| crystal | symmetry | functional | result |
|---|---|---|---|
| GaN | R-3m | GGA-PBEsol | cell volume V (hexagonal axes) 142.4 Å³; number of formula units Z 6 |
| cubic Ba₃ScO | Pm-3m, #221 | TM | unit cell volume 170.0 Å³; number of atoms in the cell 5 |
| triclinic BaAg₂SnSe₃Te | P1, #1 | SevenNet-l3i5+D3(BJ) (machine-learned potential) | cell volume 226.0 Å³; number of atoms in the cell 8; volume per atom 28.25 Å³ |
| Zr4CuGaC2 | P-6m2 | r²SCAN | unit-cell volume 131.6 Å³; number of formula units Z 1; volume per atom 16.45 Å³ |